amorphous 91.3SiO$_2$·8.7B$_2$O$_3$ | DFT-r2SCAN (remark: a learned potential made the glass) | ε(0) 3.64
amorphous Hf51Ti49 oxide | DFT-r2SCAN (remark: a learned potential made the glass) | ε(0) 26.3
amorphous 97.4HfO$_2$·2.6Y$_2$O$_3$ | DFT-r2SCAN (remark: a learned potential made the glass) | ε(0) 18.192
amorphous Zr52Hf26Y22 oxide | DFT-r2SCAN (remark: a learned potential made the glass) | ε(0) 22.376
a-(HfO$_2$)$_{0.76}$(ZrO$_2$)$_{0.14}$(TiO$_2$)$_{0.1}$ | DFT-r2SCAN (remark: a learned potential made the glass) | ε(0) 19.968
amorphous 55.2Al$_2$O$_3$·22.4ZrO$_2$·17.6SiO$_2$·4.8Ta$_2$O$_5$ | DFT-r2SCAN (remark: a learned potential made the glass) | ε(0) 10.391
amorphous 55.1HfO$_2$·32.6TiO$_2$·12.4Al$_2$O$_3$ | DFT-r2SCAN (remark: a learned potential made the glass) | ε(0) 19.9
amorphous 69SiO$_2$·31MgO | DFT-r2SCAN (remark: a learned potential made the glass) | ε(0) 5.502
a-B$_{60}$N$_{33}$H$_7$ (at.%, 2.142 g/cc) | DFT-r2SCAN (remark: a learned potential made the glass) | ε(0) 6.948
amorphous Hf36Ta29Al18Zr17 oxide | DFT-r2SCAN (remark: a learned potential made the glass) | ε(0) 19.793
amorphous Y56Hf27Al12Ta5 oxide | DFT-r2SCAN (remark: a learned potential made the glass) | ε(0) 18.058
amorphous Ge37As20Se43 | DFT-r2SCAN (remark: a learned potential made the glass) | ε(0) 15.8
a-Si$_{64}$C$_{29}$N$_7$ (at.%, 2.428 g/cc) | DFT-r2SCAN (remark: a learned potential made the glass) | ε(0) 16.000
a-(ZnO)$_{0.72}$(SnO$_2$)$_{0.28}$ | DFT-r2SCAN (remark: a learned potential made the glass) | ε(0) 14.247
amorphous 79SiO$_2$·21SrO | DFT-r2SCAN (remark: a learned potential made the glass) | ε(0) 5.658
amorphous Sn65Si25In10 oxide | DFT-r2SCAN (remark: a learned potential made the glass) | ε(0) 11.5